First-principles data

- cerium niobium oxide (CeNb2O6) (Pnma): r2SCAN+U crystallographic density D_x 5.99 g/cm³, DOS at E_F 0.24 per eV per atom
- niobium molybdenum oxide (Nb2Mo2O11) (C2): DFT-r2SCAN net magnetization 0.0 μ_B/atom
- mercury gold sulfide (HgAu2S2) (C2/c): DFT-HSE06 calculated bandgap 1.4 eV
- Sm3Tl4 intermetallic (R-3): DFT-PBE ΔE_f -0.4 eV atom⁻¹
- rubidium palladium gold oxide (Rb8Pd3Au2O6) (Pmmm): DFT-r2SCAN crystallographic density D_x 4.87 g/cm³, ΔE vs. competing phases 147 meV/atom, cohesive energy 3.07 eV atom⁻¹, DOS at E_F 0.17 per eV per atom
- CuSiO2F2 (Cmcm): DFT-r2SCAN crystallographic density D_x 3.73 g/cm³, ΔE vs. competing phases 12 meV/atom, cohesive energy 5.08 eV atom⁻¹
- lithium oxide (Li2O) (Cmcm): DFT-r2SCAN calculated bandgap 4.9 eV [observed: Li2O (Fm-3m): band gap 8.0 eV (single crystal)]
- MgB4O6(OH)2 (P2): HSE06+D3 atomic volume 8 Å³ per atom
- ZnPo (F-43m): r2SCAN+rVV10 ΔE_f -0.3 eV atom⁻¹
- potassium strontium niobium oxide (KSrNb2O6) (Fm-3m): r2SCAN, for the best-conducting or the mean polarisation lowest plasmon excitation energy (polarization-averaged or polarized along the best-conducting direction) 1.83 eV
- Na2HfCl6 (P212121): r2SCAN+rVV10 net magnetization 0.0 μ_B/atom
- Mn6P2Se3 (R3m): r2SCAN+rVV10 calculated E_g^dir 0.81 eV